Calculated properties

At the DFT-r2SCAN level, Ta5Nb6W (Immm) shows a formation enthalpy of 0.00 eV/atom. At the r2SCAN+rVV10 level, Mo4Rh8Co3Ir (Cm, #8) (remark: doubtful: it includes the strain energy of another functional's geometry) shows a formation enthalpy of -0.18 eV/atom. At the PET-MAD-S 1.6 (machine-learned potential) level, Ti15Cd6Bi2As (Fmmm, #69) shows a formation enthalpy of -0.14 eV/atom. According to DFT-r2SCAN, Ta3WCN3 (Pmm2, #25) has a formation enthalpy of -1.02 eV/atom. At the MACE-MPA-0 (machine-learned potential) level, Ni2PtAl3 (Cmmm, #65) shows a formation enthalpy of -0.74 eV/atom. According to rev-vdW-DF2, SrAl2GaSi (I4mm, #107) has a formation enthalpy of -0.33 eV/atom. According to DFT-r2SCAN, YTaB4 (P6/mmm, #191) has a formation enthalpy of -0.79 eV/atom. According to DFT (LDA), Ti3NbZn2 (P4/mmm) (remark: doubtful: it includes the strain energy of another functional's geometry) has a formation enthalpy of -0.13 eV/atom. According to DFT-r2SCAN, NiIrP (F-43m) has a formation enthalpy of -0.52 eV/atom. According to vdW-DF-cx, CoCuAl (P21/m) (remark: doubtful: it includes the strain energy of another functional's geometry) has a formation enthalpy of -0.12 eV/atom. According to DFT-r2SCAN, Ta3Ge (I-4) has a formation enthalpy of -0.31 eV/atom. At the r2SCAN+rVV10 level, YbBrCl2 (C2/m) shows a formation enthalpy of -2.22 eV/atom.